DFT results

Compound; Space group; Functional; Result
Sb2PAs; R3m; PET-MAD-S 1.6 (machine-learned potential); "unit cell volume (hexagonal axes) 330.2 Å³; number of formula units Z 3; volume per atom 27.52 Å³"
CdZnSeTe; I2₁2₁2₁, No. 24; CHGNet 0.3.0+D3(BJ) (machine-learned potential); unit cell volume (16 atoms) 451.6 Å³
Sc₆PtSe₂; P-62m, No. 189; r²SCAN; "unit cell volume 181.8 Å³; number of formula units Z 1"
quadruple perovskite PrCu3Mn4O12; Im-3; r²SCAN; "unit cell volume 386.4 Å³; number of formula units Z 2"
HfAuAl; P-6m2, No. 187; r²SCAN; "unit cell volume 109.0 Å³; number of atoms in the cell 6"
FrRh(SO₄)₂; P-1, No. 2; r²SCAN; unit cell volume (Z = 1) 182.0 Å³
PbCdSSe; R3m; PBE; "unit cell volume (hexagonal axes, 12 atoms) 302.3 Å³; volume per atom 25.19 Å³"
Be₂CdZnTe₄; P3m1, No. 156; PBEsol; "unit cell volume 210.6 Å³; number of formula units Z 1; volume per atom 26.33 Å³"
CuAlO₂ (copper aluminum oxide); R-3m, No. 166; PET-OMAD-S (machine-learned potential); "unit cell volume (hexagonal axes) 110.5 Å³; number of atoms in the cell 12"
WCo2Rh; Cmcm; r²SCAN; unit cell volume (Z = 4) 199.8 Å³
Ti4AuSiC2; P-6m2; PET-MAD-S 1.6 (machine-learned potential); unit cell volume (Z = 1) 106.6 Å³
PtTl₄; Im-3m, No. 229; LAK; "unit cell volume 348.2 Å³; number of atoms in the cell 10"
BaCaHfSnO₆; F-43m, No. 216; r²SCAN; "unit cell volume 552.4 Å³; number of formula units Z 4"
SnSiGe₂; P3m1, No. 156; r²SCAN; "unit cell volume 200.0 Å³; number of formula units Z 2"
Na₂Ti₃O₇ (sodium trititanate); P2₁/m, No. 11; r2SCAN+rVV10; "unit cell volume 286.6 Å³; number of formula units Z 2; volume per atom 11.94 Å³"
AgPa₃N₄Se₂; R3m, No. 160; r²SCAN; unit cell volume (hexagonal axes, 30 atoms) 542.7 Å³